Computed values

Co4CuAgAl4 [Pm] | PET-OMat-S (machine-learned potential) | volume 13.0 Å^3/atom